When Ba2CuLa4O10Pt (No. 65) is calculated with HSE06, the sizes of the largest moments within atomic spheres (Cu) is 0.68 μB.
We ran r2SCAN on InPt5Sc4 (No. 123) and found that its shear modulus is 42.2 GPa, its Young's modulus is 116 GPa, its Poisson ratio is 0.37, its density is 11.9 g/cm³, its hydrostatic bulk modulus is 148 GPa and its universal anisotropy index is 0.62.